Calculated properties

BeZn4Se5 [I-4m2] / PBE / volume of the unit cell: 445.6 Å³ / number of atoms in the cell: 20
ordered CdS0.5Se0.5 [P-4m2] / PBE+D3(BJ) / volume of the unit cell (4 atoms): 107.4 Å³